Computed values

We ran rVV10 on boron subphosphide (space group R-3m) and found that its formation energy is -0.31 eV atom⁻¹. When it is measured, the formation enthalpy is -129.7 kJ/mol (298 K, from white phosphorus; uncertainty up to 25 kcal/mol; assumed Debye temperature used, vapour equilibrium). When BiGeTe3 (space group P-31m) is calculated with r2SCAN+rVV10, the volumetric mass density is 6.48 g cm⁻³, the formation energy with respect to competing phases is -28 meV/atom and the E_coh per atom is 3.01 eV atom⁻¹. We ran HSE06 on Ac2MgGeO6 (space group P4/mmm) and found that its calculated smallest valence-to-conduction band separation at the same k-point is 5.35 eV, its calculated band gap in the presence of spin-orbit coupling is 5.13 eV and its calculated Eg^dir (with SOC) is 5.24 eV. When N on O's site in InGaZnO4 (space group P2/m) (an ordered alloy) is calculated with PBE0 (remark: N_O(+4) may not be converged), the metastable (4+/3+) charge transition level above the VBM is 1.85 eV. We ran r2SCAN+rVV10 on Ag2Bi2US6 (space group C2/m) and found that its spacing between the uppermost valence band and the next one of like spin is 0.00 eV. When GaSnO2F (space group P4mm) is calculated with r²SCAN, the electric field gradient (EFG) Vzz at gallium nuclei is 3.91 ×10²¹ V/m², the asymmetry parameter of the electric field gradient at Ga is 0.00, the size of the Ga NMR quadrupolar coupling CQ is 16.2 MHz, the highest NQR transition frequency for Ga is 8.08 MHz, the electric field gradient (EFG) Vzz at tin nuclei is -18.7 ×10²¹ V/m² and the asymmetry parameter of the electric field gradient at Sn is 0.00. We ran r²SCAN on Ca5P3F (space group P63/mcm) and found that its E_hull is 0.0 meV/atom, its E_coh per atom is 4.21 eV atom⁻¹ and its volumetric mass density is 2.71 g cm⁻³. We ran r2SCAN+rVV10 on Cs2PrSmSe4 (space group P2/m) (remark: 4f levels left out) and found that its E_hull is 3 meV/atom and its volumetric mass density is 5.33 g cm⁻³. We ran r2SCAN+rVV10 on MnPSe4 (space group C2/m) (for T = 600 K) and found that its cutoff frequency for 50% of the phonon heat transport is 55 cm⁻¹ and its cutoff frequency for 90% of the phonon heat transport is 123 cm⁻¹. When CoNi4Al5 (space group P4/mmm) is calculated with PBEsol, the intrinsic resistivity at 300 K is 7.8 μΩ cm. When Ba2OsC2 (space group P63/m) is calculated with r²SCAN, the formation energy is 0.04 eV atom⁻¹. When BiNiO(AsO4) (space group P-1) is calculated with r2SCAN+U, the size of the Ni NMR quadrupolar coupling CQ is 9.99 MHz, the highest NQR transition frequency for Ni is 5.04 MHz, the electric field gradient (EFG) Vzz at arsenic nuclei is -3.76 ×10²¹ V/m², the asymmetry parameter of the electric field gradient at As is 0.30, the size of the As NMR quadrupolar coupling CQ is 28.2 MHz and the highest NQR transition frequency for As is 14.3 MHz.